Crystal	Symmetry	Theory	Volume of the conventional unit cell [Å³]	Number of formula units Z
Ag5Pb2O6	P-1, #2	r²SCAN	207.3	1